Calculated properties

ScP3O9 [Cc], at 300 K | r²SCAN | frequency at 50% cumulative lattice thermal conductivity 55 cm⁻¹